First-principles data

With hybrid DFT (HSE06), we obtain for SbNOF6 (space group I213, no. 199) a theoretical VBM–CBM gap of 5.35 eV.

With r2SCAN+rVV10 with HSE06 band edges, we obtain for La-site vanadium in B1 lanthanum phosphide (remark: further charges may be stable) an unpaired-spin count for q = +2 of 0.00 and an unpaired-spin count for q = +1 of 1.

Calculations on Y2Cu2GeSi (space group P-6m2, no. 187) with DFT (r2SCAN) yield a hyperbolic spectral bandwidth Δ(ħω) of 0.18 eV and a mean interband ε″ (800–2500 nm) of 29.

Calculations on Fe4ZnGe (space group C2/m, no. 12) with DFT (r2SCAN) yield a per-atom electron population of the occupied Fe(3d) states of 6.8, a DOS-weighted average of E − EF over occupied Fe 3d states of -2.56 eV, a per-atom electron population of the occupied Zn(3d) states of 9.9, a DOS-weighted average of E − EF over occupied Zn 3d states of -7.78 eV, a per-atom electron population of the occupied Ge(4s) states of 1.5 and a DOS-weighted average of E − EF over occupied Ge 4s states of -9.95 eV.

Calculations on KSb4F13 (space group I-4) with DFT (r2SCAN) (remark: signs depend on the cell's orientation) yield an electronic EO coefficient r63^el of -0.08 pm/V, an electronic EO coefficient r13^el of -0.13 pm/V, an electronic EO coefficient r51^el of -0.13 pm/V and an electronic EO coefficient r41^el of -0.08 pm/V.

Calculations on PtSeTe on SnS2 with r2SCAN+rVV10 with HSE06 band edges (remark: unreliable, as it has next to no gap; this method failed a lab check: barrier for holes) yield a barrier height for holes going from SnS2 to PtSeTe of -2.275 eV.

Calculations on Pt3Pb on 3C-SiC(100) with DFT (r2SCAN) yield a γ_int of -0.39 J m-2.

With r2SCAN, from the optical spectrum, we obtain for Mg15Ti2O14NF4 (space group Pm, no. 6) an intraband plasma frequency of 2.04 eV.

Calculations on TiNbIn2 (space group P4/mmm) with DFT (r2SCAN) yield a plasma frequency ωp of 3.66 eV, a Fermi velocity vF (rms) of 4.47 ×10⁵ m/s, a ρ0λ product of 17.5 ×10⁻¹⁶ Ω m², a smallest intraband plasma frequency of 3.30 eV, a maximum plasma energy ħω_p of 3.83 eV and a resistivity–mean free path product along the best axis of 16.1 ×10⁻¹⁶ Ω m².

Calculations on Ag2CdSiTe3S (space group Cm) with r2SCAN+rVV10 and r2SCAN yield an elastic tensor component C11 of 68.9 GPa, an elastic tensor component C12 of 30.8 GPa, an elastic tensor component C13 of 40.4 GPa, an elastic tensor component C22 of 74.8 GPa, an elastic tensor component C23 of 41.5 GPa and an elastic tensor component C33 of 57.3 GPa.

Calculations on Ta2Mn3Co (space group R-3m) with DFT (r2SCAN) yield an ε2^inter(3 eV) of 18 and an ε2^inter(5 eV) of 11.

Calculations on Cu2MgGeTe4 (space group I-42m, no. 121) with DFT (r2SCAN) yield a r2SCAN phonon thermal conductivity κph in the direction of best heat conduction at 300 K of 6.81 W/(m·K).